Simulation summary

DFT (PBE) gives FePt<sub>4</sub>Ni<sub>3</sub> [P4mm] (remark: another spin order may be lower) a net magnetic moment of 6.48 μB/formula unit.
r2SCAN meta-GGA gives ScPd<sub>2</sub> [Fddd] a net magnetic moment of 0.00 μB/formula unit.